compound  symmetry  theory  result
LaO6Y3  P3m1  r2SCAN+rVV10  cell volume V (Z = 1) 141.2 Å³
KC3ON4H  C2/c  PBE0  unit cell volume (Z = 16) 2013 Å³
Ce2F2SeTe  P4mm  PBEsol  conventional cell volume (Z = 1) 123.0 Å³
MgZnBi4Se8  R3m  MACE-MPA-0 (machine-learned potential)  unit cell volume (hexagonal axes) 1261 Å³; number of formula units Z 3